DFT results

* copper thiophosphate (space group I-42m): r2SCAN electron band mass 0.70 m0
* Ca2VIr3 (space group P63/mmc): r2SCAN superconducting gap parameter Δ 0.11 meV, relative variation of the superconducting energy gap Δ 120 %, London length λL 63 nm, SC coherence length (ξ) 500 nm, γ (with electron-phonon mass enhancement) 13 mJ/(K² mol of formula units), density of states at the Fermi level for both spins 0.61 per eV per atom
* CaSe6Sn5 (space group C2/m): r²SCAN+SOC (remark: The undoped crystal's own electrons and holes change the coefficient by 10 μV/K or more up to 10¹⁹ per cm³ at 600 K and up to 10¹⁹ at 900 K, and the second set's often at heavier doping and lower temperature too. Those values hang on the gap, and on giving electrons and holes the same relaxation time. r2SCAN usually makes a gap too narrow. HSE06 gives these bands a gap of 0.35 eV) σ/τ (undoped, 300 K) 0.0093 ×10¹⁸ per Ω m s, σ/τ (undoped, 600 K) 0.32 ×10¹⁸ per Ω m s, σ/τ (undoped, 900 K) 1.6 ×10¹⁸ per Ω m s
* HgIn2SnP4 (space group P-42m): PBEsol formation energy -0.09 eV atom⁻¹
* AcAg4Ba (space group P6/mmm): r2SCAN DOS at the Fermi level 0.62 per eV per atom
* Tl2At3 (space group I41/amd): PBEsol (remark: doubtful: the k-mesh, or the interpolation on it, may be too coarse) mean density of states in a window of roughly ±0.2 eV centred on EF 0.126 states/eV per atom
* Al3As7Ga2Y2 (space group R3m), on the lattice of In2Ga2Al3As7: r2SCAN mean nearest-neighbour distance 2.447 angstrom, avg. NN distance at the Y site (4 neighbors) 2.687 angstrom
* Cl2FLa (space group R3m): HSE06+D3 (remark: doubtful: two programs disagree under rev-vdW-DF2) computed bandgap energy 5.97 eV